First-principles data

Crystal, Symmetry, Case, measured, Method, Remark, Result
monoclinic CaZn3O4, Cm, "N at the O position, Wyck. 2a, frac. coords. 0.31 0 0.29", -, r²SCAN with HSE06 band edges, further charges may be stable, zero phonon line (hole capture at charge -1) 1.77 eV; relaxation energy (hole capture at charge -1) 0.54 eV; mean phonon energy (hole capture at charge -1) 40 meV; lower bound on the Huang Rhys factor (hole capture at charge -1) 13.5
cubic La6Mg23C, Fm-3m, -, -, r2SCAN, -, highest phonon energy 37 meV
Ti2NiPd, P4mm, -, -, EAM (force field), doubtful: it relaxed to a cell whose proportions differ from the given one's by over 8%, shear modulus (Hill average) 30.94 GPa; Young's modulus (Hill average) 85.74 GPa; elastic constant C11 136.1 GPa; elastic constant C12 112.9 GPa; elastic constant C13 123.8 GPa; elastic constant C33 134.8 GPa
orthorhombic ZrNbO4F, P222_1, -, -, r2SCAN, -, elastic constant (C44) 84.2 GPa; elastic constant (C55) 38.8 GPa; elastic constant (C66) 40.2 GPa
alpha-Ge, -, complex of a single vacancy and a F interstitial, -, HSE06, -, binding energy (positive if they attract) (v_Ge(0) + F_i(+1) → v_Ge–F_i(+1)) 1.71 eV; binding energy (positive if they attract) (v_Ge(-1) + F_i(+1) → v_Ge–F_i(0)) 1.83 eV; binding energy (positive if they attract) (v_Ge(0) + F_i(-1) → v_Ge–F_i(-1)) 1.58 eV; binding energy (positive if they attract) (v_Ge(-1) + F_i(-1) → v_Ge–F_i(-2)) 1.22 eV; binding energy (positive if they attract) (v_Ge(-2) + F_i(-1) → v_Ge–F_i(-3)) 0.81 eV
GaSb/InAs on InAs(110), -, -, "the interface of GaSb with InAs: conduction band offset 0.88 eV (in size), valence band offset 0.51 eV (in size, (100) face, InAs grown on GaSb at about 500 C, optical)", HSE06 + SOC, -, electron barrier from the first layer into the second -0.946 eV; hole barrier from the first layer into the second 0.627 eV; calculated first layer's gap 0.619 eV; calculated second layer's gap 0.300 eV
amorphous O0.7143Ta0.2857, -, "Si at the Ta position, average over sites", -, r2SCAN, the same calculation in HSE06 failed its lab check; a learned potential made the glass, transition level above valence band (0/-1) 0.52 eV; transition level above valence band (-1/-2) 3.81 eV; transition level above valence band (-2/-3) 4.00 eV; transition level above valence band (-1/-3) 3.91 eV
tetragonal Be2GeSiP4, I-4, H interstitial, -, HSE06, -, transition level above valence band (+1/-1) 1.26 eV; transition level below conduction band (+1/-1) 0.32 eV
hexagonal TmRhIn, P-62m, -, -, r2SCAN, -, nearest neighbours (Rh–In) 2.72 Å; nearest neighbours (Tm–Rh) 2.96 Å
orthorhombic Ba3ZrTi2O9, Amm2, "neutral vacancy on the Ba sublattice (site 2 of 2), cell size N_atoms = 30", -, r²SCAN+rVV10, -, net spin moment of the cell 2 μB; largest spin moment on one atom 0.398 μB
triclinic C12H12Br2CdN2O2, P-1, -, -, r²SCAN and r²SCAN+rVV10, -, electronic permittivity 3.34; ionic permittivity 1.47; refractive index 1.83; birefringence 0.334; reflectance below the gap 0.086; electronic polarisability 32.8 Å³ per formula unit
amorphous Ti0.51Ta0.24Te0.25O2.12, -, -, -, r²SCAN+rVV10, a learned potential made the glass, Cahill-Pohl minimum thermal conductivity at 300 K 0.90 W/(m K); Cahill-Pohl minimum thermal conductivity at high temperature 1.0 W/(m K); longitudinal speed of sound 4.69 km/s; transverse speed of sound 2.59 km/s
rhombohedral Sc8P3OS3, R-3m, -, -, r2SCAN, -, mean Bader charge (Sc) 1.57 e; mean Bader charge (P) -2.03 e; mean Bader charge (O) -1.55 e; mean Bader charge (S) -1.65 e
trigonal InCrTeO6, P-31c, -, -, r²SCAN+U, -, bulk over shear modulus 2.01; longitudinal sound speed 6.82 km/s; transverse sound speed 3.73 km/s; mean sound speed 4.16 km/s; Debye temperature 550 K; minimum lattice thermal conductivity 1.6 W/(m K)
α-quartz SiO2, -, complex of As at the Si position and Ga at the Si position, -, HSE06, -, transition level above valence band (+1/0) 0.49 eV; transition level below conduction band (+1/0) 7.30 eV; transition level above valence band (0/-2) 5.50 eV; transition level below conduction band (0/-2) 2.28 eV
CaNi2(PO4)2, R-3, -, -, r²SCAN+U, -, distance to the next valence band of its spin 0.00 eV